First-principles data

[r2SCAN+rVV10] InP2S6 (R3) (remark: metallic, and in good metals electrons carry most of the heat): K/G = 1.88, compressional wave velocity = 3.65 km/s, transverse sound velocity = 2.03 km/s, average sound velocity = 2.26 km/s, Debye characteristic temperature = 238 K, κ_min = 0.54 W/(m·K)